Calculated properties

Crystal & Space group & Case & Method & Surface energy [J/m2] \\
\hline
LaTe$_3$ (010) surface & Cmcm & terminated by 2 Te over La & r2SCAN+rVV10 & 0.2 \\
TmMn6Al6 & Imm2 & (130) surface & DFT-r2SCAN & 1.7 \\